Computed values

Task: estimate the MACE-MPA-0 (machine-learned potential) result for NaLa2TlTe4 (No. 10).
Answer: cell volume 301.3 Å³ and number of atoms in the cell 8

Q: What does PET-OMat-S (machine-learned potential) give for Ta2Nb2As3P5 (No. 1)?
A: The cell volume V is 204.9 Å³ and the number of formula units Z is 1.

Task: estimate the DFT-PBEsol result for Ag2Ir5 (No. 139).
Answer: cell volume V (Z = 2) 206.4 Å³

Q: What does DFT (LDA) give for LaNiZnAl (No. 160)?
A: The volume of the conventional unit cell (hexagonal axes, 12 atoms) is 225.7 Å³.

Q: What does DFT-r2SCAN give for Ru2VGe (No. 225)?
A: The volume of the unit cell (Z = 4) is 214.1 Å³.

Q: What does optB88-vdW give for Ta (Im-3m)?
A: The volume of the unit cell (2 atoms) is 36.29 Å³.

Q: What does DFT-PBEsol give for CuAg3Sn2S4Se2 (No. 1)?
A: The volume of the unit cell (Z = 1) is 282.3 Å³.

Task: estimate the HISS+SOC result for La2Pd2AlInGa4 (No. 25).
Answer: volume of the unit cell 207.1 Å³ and number of atoms in the cell 10